{"formula": "MnGeO₄", "sg": "I4₁md", "case": "start: r²SCAN", "xc": "G0W0 from r2SCAN", "CBM spin splitting (G0W0, r²SCAN starting point) [eV]": 0.00, "valence band edge spin splitting (G0W0 on r2SCAN) [eV]": 0.00}